Simulation summary

Within r2SCAN, YCuIn [P6̄2m] is found to have an EFG Vzz (Y) of -2.88 ×10²¹ V/m², an asymmetry parameter η of the Y EFG tensor of 0.55, an EFG Vzz (In) of -6.75 ×10²¹ V/m², an asymmetry parameter η of the In EFG tensor of 0.06, a magnitude of e²qQ/h at the In site of 126 MHz and a highest In NQR frequency of 21.0 MHz.
Within r2SCAN, Na₄AuSn [Fmmm] is found to have an EFG Vzz (Sn) of 7.84 ×10²¹ V/m² and an asymmetry parameter η of the Sn EFG tensor of 0.19.
Within r2SCAN, Ta₄Nb₂W₅ [P1̄] is found to have an EFG Vzz (Nb) of -2.77 ×10²¹ V/m², an asymmetry parameter η of the Nb EFG tensor of 0.88, a magnitude of e²qQ/h at the Nb site of 21.4 MHz and a highest Nb NQR frequency of 3.33 MHz.
Pd₈SnSb₂ [Cm] was studied in r2SCAN, where its EFG Vzz (Sn) equals 3.83 ×10²¹ V/m², its asymmetry parameter η of the Sn EFG tensor equals 0.86, its EFG Vzz (Sb) equals -8.03 ×10²¹ V/m², its asymmetry parameter η of the Sb EFG tensor equals 0.82, its magnitude of e²qQ/h at the Sb site equals 105 MHz and its highest Sb NQR frequency equals 28.7 MHz.
RuSbPo [P21/c] was studied in r2SCAN, where its EFG Vzz (Ru) equals -6.15 ×10²¹ V/m², its asymmetry parameter η of the Ru EFG tensor equals 0.37, its magnitude of e²qQ/h at the Ru site equals 68.4 MHz, its highest Ru NQR frequency equals 20.0 MHz, its EFG Vzz (Sb) equals 29.9 ×10²¹ V/m² and its asymmetry parameter η of the Sb EFG tensor equals 0.34.
Within r2SCAN, Mg₂InNbN₄ [Pmn2₁] is found to have an EFG Vzz (Mg) of 0.44 ×10²¹ V/m², an asymmetry parameter η of the Mg EFG tensor of 0.88, a magnitude of e²qQ/h at the Mg site of 2.13 MHz, a highest Mg NQR frequency of 0.573 MHz, an EFG Vzz (In) of -4.01 ×10²¹ V/m² and an asymmetry parameter η of the In EFG tensor of 0.28.
NaSr₂SbBr₈ [P2/m] was studied in r2SCAN+rVV10, where its EFG Vzz (Na) equals -0.65 ×10²¹ V/m², its asymmetry parameter η of the Na EFG tensor equals 0.78, its magnitude of e²qQ/h at the Na site equals 1.65 MHz, its highest Na NQR frequency equals 0.902 MHz, its EFG Vzz (Sr) equals 1.63 ×10²¹ V/m² and its asymmetry parameter η of the Sr EFG tensor equals 0.72.
CaCuZn₃ [Cmcm] was studied in r2SCAN, where its EFG Vzz (Ca) equals 1.34 ×10²¹ V/m², its asymmetry parameter η of the Ca EFG tensor equals 0.14, its magnitude of e²qQ/h at the Ca site equals 1.32 MHz, its highest Ca NQR frequency equals 0.282 MHz, its EFG Vzz (Cu) equals -1.37 ×10²¹ V/m² and its asymmetry parameter η of the Cu EFG tensor equals 0.74.